Simulation summary

According to GGA-PBEsol, RuIr in P-3m1 has a unit cell volume of 54.86 Å³ and a number of atoms in the cell of 4. At the r²SCAN level, Al3GaP3As in P1 shows a unit cell volume of 168.5 Å³ and a number of atoms in the cell of 8. According to PET-OMat-S (machine-learned potential), Al2PAs in R3m has a conventional cell volume (hexagonal axes) of 265.9 Å³ and a number of formula units Z of 3. At the GGA-PBEsol level, Zr2SeS in Imm2 shows a cell volume V of 147.1 Å³ and a number of formula units Z of 2.